Q: What does DFT-r2SCAN give for LaFe6Si6 (P6/mmm, no. 191)?
A: The ratio of absorption cross-section to particle volume for a small sphere suspended in water at wavelengths of 400 to 700 nm is 12 μm²/μm³ and the ratio of absorption cross-section to particle volume for a small sphere suspended in water at wavelengths of 700 to 1350 nm is 5.0 μm²/μm³.

Task: estimate the DFT-HSE06 result for Mg-site As in magnesium germanium phosphide (I-42d, no. 122) (1 in every 8 substituted).
Answer: calculated energy separation between the highest filled and lowest empty states 0.000 eV

Task: estimate the DFT-r2SCAN result for NiPd5Te (P4/mmm, no. 123).
Answer: d_NN(Pd–Te) 2.68 angstrom, d_NN(Ni–Pd) 2.73 angstrom and Pd–Pd nearest-neighbor distance 2.73 angstrom

Q: What does DFT-PBEsol give for MoAs2 (C2/m) (+0.8% biaxial strain in the (001) plane) (remark: without LO-TO splitting)?
A: The maximum zone-center phonon frequency (no LO-TO splitting) is 300 cm^-1.

Task: estimate the DFT-PBEsol result for ZrTiAs2Te2 (Imm2, no. 44).
Answer: average volume per atom 21 Å³/atom

Task: estimate the r2SCAN + spin-orbit coupling result for Td-tungsten ditelluride (remark: The undoped crystal's own electrons and holes change the coefficient by 10 μV/K or more up to 10²⁰ per cm³ at 300 K, up to 10²¹ at 600 K and up to 10²¹ at 900 K, and the second set's often at heavier doping and lower temperature too. Those values, of which some even have their sign reversed, hang on the overlap, and on giving electrons and holes the same relaxation time. r2SCAN can close a real gap. HSE06 gives these bands no gap).
Answer: c-axis electrical conductivity per relaxation time σ/τ of the undoped material at 300 K 2.7 ×10¹⁸ per Ω m s, c-axis electrical conductivity per relaxation time σ/τ of the undoped material at 600 K 3.9 ×10¹⁸ per Ω m s and c-axis electrical conductivity per relaxation time σ/τ of the undoped material at 900 K 5.0 ×10¹⁸ per Ω m s

Q: What does r2SCAN+rVV10 give for γ-LiAlO2-type lithium aluminate (100) with a silver(001) overlayer?
A: The interfacial separation is 2.59 angstrom.

Q: What does r2SCAN + spin-orbit coupling give for free holes in beta-molybdenum disilicide (P6222, no. 180) (remark: The undoped crystal's own electrons and holes change the coefficient by 10 μV/K or more up to 10¹⁹ per cm³ at 300 K, up to 10²⁰ at 600 K and up to 10²⁰ at 900 K, and the second set's often at heavier doping and lower temperature too. Those values hang on the gap, and on giving electrons and holes the same relaxation time. HSE06 gives these bands a gap of 0.54 eV)?
A: The thermoelectric power at 300 K and a carrier density of 1e+18 cm⁻³ is 128 μV K⁻¹, the thermoelectric power at 300 K and a carrier density of 1e+19 cm⁻³ is 286 μV K⁻¹, the thermoelectric power at 300 K and a carrier density of 1e+20 cm⁻³ is 127 μV K⁻¹ and the thermoelectric power at 300 K and a carrier density of 1e+21 cm⁻³ is 38 μV K⁻¹.